Simulation summary

According to r2SCAN+U shifted to the HSE06 gap, Li6NiBr8 (Fm-3m) has a refractive index extrapolated to infinite wavelength of 1.84, a high-frequency dielectric constant ε∞ of 3.37, a refractive index at 589 nm of 1.87, an Abbe number (νd) of 31, an optical absorption edge at 1 μm⁻¹ (direct transitions only) of 3.92 eV and a calculated E_onset − Eg of 0.21 eV.

According to r2SCAN with HSE06 band edges, Al on Zn's site in chalcopyrite ZnSiP2 (I-42d) (in the growth that favours it most) has a defect formation energy with EF halfway between the VBM and CBM of 0.02 eV.